Simulation summary

Q: What does HSE06+D3(BJ) give for Bi₃GaSe₆ (R3m, no. 160) (with the lattice vectors of Bi₃InSe₆)?
A: The computed band gap is 0.61 eV.

Task: estimate the r²SCAN+rVV10 result for Fm-3m Cu(100) on Pnma Ca2Sn(100), fit 4 (remark: this method failed a lab check: work of separation).
Answer: work of separation W_sep 1.60 J/m2

Task: estimate the r²SCAN result for Zr₂N₂Te (Immm, no. 71).
Answer: DOS effective mass md* of the conduction band 1.5 m_e, NC (300 K) 4.5e+19 per cm³, E_CB2 − E_CB1 1.51 eV, mh* 0.74 m_e, hole density-of-states effective mass 1.9 m_e and Nv at 300 K 6.6e+19 per cm³

Task: estimate the PBEsol result for KRb₃Pd₂H₄ (Amm2, no. 38).
Answer: softest optical mode frequency at q = 0 (negative if unstable) 35.61 cm⁻¹

Task: estimate the r²SCAN+rVV10 result for SrPdBi (P-6m2, no. 187).
Answer: nearest-neighbour bond length d(Pd–Bi) 2.74 Å and nearest-neighbour bond length d(Sr–Pd) 3.46 Å

Q: What does r²SCAN give for Mg8IrBi2 (C2/m)?
A: The ρλ figure of merit along the worst transport axis is 33.6 ×10⁻¹⁶ Ω m².

Task: estimate the r²SCAN result for NbV₅Rh₂ (P-4m2, no. 115).
Answer: C_abs/V of a small sphere in water (400–700 nm) 10 μm²/μm³ and C_abs/V of a small sphere in water (700–1350 nm) 2.5 μm²/μm³

Task: estimate the r²SCAN result for TiVIr₂ (P4/mmm, no. 123).
Answer: N(EF) with SOC 0.73 per eV per atom and cohesion energy calculated with SO coupling 6.25 eV per atom

Task: estimate the LAK result for Ti₃Ru₄Ni₂Al₃ (P-3m1, no. 164) (P-3m1 configuration, 33% heteroatomic pairs).
Answer: DOS near EF (about ±0.4 eV) 0.262 states/eV per atom, spin polarization around the Fermi energy 39.25 % and largest local spin magnetic moment μ_spin 0.561 μ_B

Q: What does r²SCAN+rVV10 shifted to the HSE06 gap give for Rb₂PbTeS (P2₁/m, no. 11)?
A: The refractive index n (λ → ∞) is 2.38, the electronic contribution to the dielectric constant is 5.64, the real part of the complex refractive index at 589 nm is 2.87, the long-wavelength birefringence is 0.392, the birefringence value (Δn) at λ = 589 nm is 1.054 and the direct absorption onset at α = 1 μm⁻¹ is 1.96 eV.

Task: estimate the r²SCAN+rVV10 with HSE06 band edges result for rhombohedral Sb(0001) on trigonal MgI₂(0001), lattice match 2 (remark: this method failed a lab check: a barrier's change between two metals on one substrate).
Answer: ΦBn 1.32 eV and ΦBp 2.82 eV

Task: estimate the r²SCAN result for AuSb2O6 (P21/c).
Answer: elastic stiffness constant C44 51.9 GPa, elastic stiffness constant C55 61.2 GPa, elastic stiffness constant C66 144 GPa, elastic stiffness constant C15 -24.2 GPa, elastic stiffness constant C25 -13.7 GPa and elastic stiffness constant C35 -21.3 GPa

Task: estimate the r²SCAN result for Ba₃As₂O₈ (R-3m, no. 166).
Answer: softest optical mode frequency at q = 0 (negative if unstable) 49.69 cm⁻¹, average electronic part of the relative permittivity 3.288, direction-averaged n(0) 1.813 and optical birefringence (extraordinary minus ordinary) 0.017

Q: What does r²SCAN+U give for Cu₂AuF₆ (C2/c, no. 15)?
A: The energy above the convex hull is 125 meV/atom, the density ρ is 5.67 g cm⁻³ and the E_form (SOC) is -1.486 eV per atom.

Task: estimate the PBEsol result for Y₄Sb₃Bi (Pm-3m, no. 221).
Answer: mean atomic volume 28.9 Å³ per atom

Q: What does r²SCAN+rVV10 give for HfTeSe (C2/m)?
A: The energy above the convex hull is 4 meV/atom, the cohesive energy (E_coh) is 5.22 eV per atom, the density ρ is 7.53 g cm⁻³ and the E_form (SOC) is -1.256 eV per atom.

Task: estimate the r²SCAN+rVV10 and r²SCAN result for scandium thiophosphate (P-1, no. 2).
Answer: electron Fröhlich coupling constant 1.24, electron-polaron binding energy Eb 51 meV, electron-polaron mass m_pol 1.4 m_e, Fröhlich polaron coupling constant for holes 1.37, hole-polaron binding energy Eb 57 meV and m* (hole polaron) 1.7 m_e

Task: estimate the r²SCAN result for La2ScPd3Al4 (P-4m2).
Answer: computed band gap 0.00 eV

Task: estimate the r²SCAN result for Ni₂AuAl₃ (P4/mmm, no. 123).
Answer: ρλ figure of merit along the worst transport axis 10.1 ×10⁻¹⁶ Ω m²

Task: estimate the PBEsol result for ordered MgSe₀.₅Te₀.₅ (P4/mmm, no. 123).
Answer: average electron effective mass 0.24 m_e

Task: estimate the r²SCAN + spin-orbit coupling result for orthorhombic gallium(III) selenide (remark: The undoped crystal's own electrons and holes change the coefficient by 10 μV/K or more up to 10¹⁸ per cm³ at 900 K, and the second set's often at heavier doping and lower temperature too. Those values hang on the gap, and on giving electrons and holes the same relaxation time. r2SCAN usually makes a gap too narrow. HSE06 gives these bands a gap of 1.61 eV).
Answer: intrinsic σ/τ at 600 K 0.00011 ×10¹⁸ per Ω m s and intrinsic σ/τ at 900 K 0.0072 ×10¹⁸ per Ω m s

Task: estimate the r²SCAN+U+rVV10 result for iron(II) hydrazinium sulfate (P-1, no. 2).
Answer: 3p orbital population per S atom (occupied states) 1.2, VBM-referenced center of mass of the occupied S 3p partial DOS -7.52 eV, 2p orbital population per O atom (occupied states) 4.9 and VBM-referenced center of mass of the occupied O 2p partial DOS -4.31 eV

Task: estimate the r²SCAN+rVV10 with HSE06 band edges result for a Na_Cs center in Cs₂NaErCl₆ (Fm-3m, no. 225).
Answer: number of unpaired electrons in the 0 charge state 0.00 and number of unpaired electrons in the -1 charge state 1

Task: estimate the r²SCAN+rVV10 result for Ti₃NbCd₂AlPbC₂ (R-3m, no. 166).
Answer: maximum atomic magnetic moment μ_max 0.11 μ_B, saturation magnetic polarisation Js 0.02 T, magnitude of the spin polarization at the Fermi level 7 % and energy of the lowest non-ferromagnetic order relative to the ferromagnetic state 9 meV per magnetic atom